Computed values

With DFT (r2SCAN), we obtain for w-BN in #186 (at 300 K) a lattice thermal conductivity of 660 W/(m K), an isotopically pure lattice thermal conductivity of 1300 W/(m K), a lattice thermal conductivity in 100 nm grains of 190 W/(m K), a lattice thermal diffusivity of 290 mm²/s, an isochoric heat capacity of 2.26 MJ/(m³ K) and a heat capacity weighted anharmonic linewidth percent of frequency of 0.045. When BN (cubic, F-43m) is measured, the thermal conductivity is 6 W/(cm K) (polycrystal).
With DFT (r2SCAN), we obtain for AlMnS4Sc in #74 (at 300 K) a lattice thermal conductivity (a) of 6.2 W/(m K), a lattice thermal conductivity (b) of 6.8 W/(m K) and a lattice thermal conductivity (c) of 6.1 W/(m K).